Simulation summary

r2SCAN gives CuZnPdF6 (P-31c) an energy above the hull (EAH) of 34 meV atom⁻¹, a crystal binding energy relative to isolated atoms of 3.55 eV atom⁻¹ and a mass density of 5.30 g/cm^3.
r2SCAN+U predicts that GaMoF6 (R-3) has an energy above the hull (EAH) of 0.0 meV atom⁻¹ and a mass density of 4.56 g/cm^3.
r2SCAN+U predicts that AlCrF6 (R-3) has an energy above the hull (EAH) of 6 meV atom⁻¹ and a mass density of 3.58 g/cm^3.
r2SCAN+U predicts that LiFeV(P2O7)2 (P1) has an energy above the hull (EAH) of 8 meV atom⁻¹ and a mass density of 3.00 g/cm^3.
r2SCAN+U gives SrMn2O4 (Pmmn) an energy above the hull (EAH) of 9 meV atom⁻¹ and a mass density of 4.66 g/cm^3.
r2SCAN predicts that Ag2SnF8 (C2/m) has an energy above the hull (EAH) of 33 meV atom⁻¹, a crystal binding energy relative to isolated atoms of 3.36 eV atom⁻¹, a mass density of 5.24 g/cm^3 and a SOC-corrected formation energy of -1.906 eV atom⁻¹.
r2SCAN+rVV10 gives TlHg3Cl7 (C2/m) an energy above the hull (EAH) of 22 meV atom⁻¹, a crystal binding energy relative to isolated atoms of 2.16 eV atom⁻¹, a mass density of 5.99 g/cm^3 and a SOC-corrected formation energy of -0.883 eV atom⁻¹.
r2SCAN predicts that Cs2CdSn (Cmcm) has an energy above the hull (EAH) of 0.0 meV atom⁻¹, a crystal binding energy relative to isolated atoms of 1.72 eV atom⁻¹, a mass density of 4.41 g/cm^3 and a SOC-corrected formation energy of -0.303 eV atom⁻¹.
r2SCAN gives CaMgNiH4 (P213) an energy above the hull (EAH) of 0.0 meV atom⁻¹, a crystal binding energy relative to isolated atoms of 3.02 eV atom⁻¹ and a mass density of 2.81 g/cm^3.
r2SCAN+rVV10 predicts that Hg2TcCl8 (C2/m) has an energy above the hull (EAH) of 29 meV atom⁻¹, a crystal binding energy relative to isolated atoms of 2.60 eV atom⁻¹, a mass density of 4.49 g/cm^3 and a SOC-corrected formation energy of -0.898 eV atom⁻¹.
r2SCAN+U predicts that NaCeCu2Cl8 (P-1) has an energy above the hull (EAH) of 95 meV atom⁻¹ and a mass density of 2.99 g/cm^3.
r2SCAN+rVV10 gives CsHgTaCl6 (P312) an energy above the hull (EAH) of 135 meV atom⁻¹, a crystal binding energy relative to isolated atoms of 3.55 eV atom⁻¹, a mass density of 3.71 g/cm^3 and a SOC-corrected formation energy of -1.564 eV atom⁻¹.